Calculated properties

With r²SCAN, we obtain for cubic Na (Im3̄m, #229) a unit cell volume (2 atoms) of 75.47 Å³.
Calculations on monoclinic Cu₄ZnHgGe₂S₂Se₆ (Cm, #8) with SevenNet-l3i5+D3(BJ) (machine-learned potential) yield a unit cell volume of 685.6 Å³ and a number of formula units Z of 2.